Task: estimate the r²SCAN+rVV10 result for rhombohedral PdCoO2(01-12) on a monoclinic Y2SiO5(10-1) substrate.
Answer: shortest film–substrate distance 1.92 angstrom and interface dipole potential step ΔV 0.28 eV

Task: estimate the r²SCAN+rVV10 result for tetragonal WSi2(101) on a cubic ScNiSb(110) substrate.
Answer: shortest film–substrate distance 2.24 angstrom and interface dipole potential step ΔV 1.36 eV

Task: estimate the r²SCAN+rVV10 result for cubic TaN(100) on a cubic BaS(100) substrate.
Answer: shortest film–substrate distance 2.81 angstrom and interface dipole potential step ΔV 0.903 eV

Task: estimate the r²SCAN+rVV10 result for Cmcm ZrSi(111) on R3c ZnSnO3(11-20).
Answer: shortest film–substrate distance 1.72 angstrom and interface dipole potential step ΔV -1.27 eV

Task: estimate the r²SCAN+rVV10 result for fluorite-type DyH2(111) on a rhombohedral Al2O3(0001) substrate.
Answer: shortest film–substrate distance 1.75 angstrom and interface dipole potential step ΔV 0.0505 eV

Q: What does r²SCAN+rVV10 give for trigonal PtSe2(0001) on a cubic ZnSe(110) substrate?
A: The shortest film–substrate distance is 3.29 angstrom and the interface dipole potential step ΔV is 0.10 eV.

Q: What does r²SCAN+rVV10 give for Fm-3m Ag(100) on Pnnm OsP2(101)?
A: The shortest film–substrate distance is 2.51 angstrom and the interface dipole potential step ΔV is -0.895 eV.

Task: estimate the r²SCAN+rVV10 result for tetragonal Pb2ZrTiO6(100) [perovskite (110)] on an orthorhombic LaLuO3(100) substrate.
Answer: shortest film–substrate distance 1.98 angstrom